DFT results

cubic niobium manganese carbide (Nb₃Mn₂₀C₆) (space group No. 225) by r2SCAN meta-GGA → K0 139 GPa
hexagonal LaCu₅Sn intermetallic (space group No. 194) by r2SCAN meta-GGA → K0 108 GPa
monoclinic Ge6 Pb1 Se6 Sn1 Te2 (space group No. 6) by MACE-MPA-0 (machine-learned potential) → K0 29 GPa
monoclinic scandium hafnium zirconium nitride (Sc₂Hf₃ZrN₆) (space group No. 12) by r2SCAN meta-GGA → K0 254 GPa